DFT results

Task: estimate the r2SCAN result for Ag₂HgSiSeS₃ (Cm, #8).
Answer: energy separation between the two highest valence bands 0.43 eV